| Formula | Space group | Theory | N(E_F) including spin-orbit coupling [per eV per atom] | Spin-orbit-corrected cohesive energy E_coh [eV atom⁻¹] |
|---|---|---|---|---|
| Ti₄TaPt₅ | P4/mmm, #123 | r²SCAN | 0.57 | 6.11 |